Computed values

With vdW-DF3-opt2, we obtain for Sc₄Al₃N₇ (R3m) (remark: doubtful: it includes the strain energy of another functional's geometry) an E_form of -1.78 eV per atom.

With HSE06 + SOC, we obtain for electrons in Ag2SiS3 (P21/c) a Seebeck coefficient (1e+18 cm⁻³ doping, 300 K) of -326 μV K⁻¹, a Seebeck coefficient (1e+19 cm⁻³ doping, 300 K) of -146 μV K⁻¹ and a Seebeck coefficient (1e+20 cm⁻³ doping, 300 K) of -40 μV K⁻¹.

With r2SCAN, we obtain for Ce3Rh4Si4 (Immm) a worst-axis resistivity scaling figure of merit ρ_0 × λ of 51.7 ×10⁻¹⁶ Ω m² and a degree of transport spin polarisation of -47 %.

With r2SCAN, we obtain for NdNi₂Al₃ (P6/mmm) a Fermi-level density of states of 0.56 per eV per atom.

Calculations on a LuTa gate on a-SiO₂ with r2SCAN (remark: a learned potential made the glass) yield a metal gate effective work function of 3.347 eV, a vacuum WF of the gate electrode with the dielectric removed of 2.941 eV and an unrelaxed interfacial separation energy per unit area of 2.916 J/m2.

Calculations on W₃MoSe₄S₄ (P3m1) with r²SCAN+rVV10 and r²SCAN yield an effective LO phonon energy ħω_LO of 36 meV.

With r2SCAN, we obtain for Ti4In5Al2 (P2/m) a Fermi-level density of states of 0.43 per eV per atom.

With PBEsol, we obtain for HfTa₂C (Cmmm) (Cmmm order with 67% unlike pairs) a density of states within about 0.4 eV of the Fermi energy of 0.494 states/eV per atom.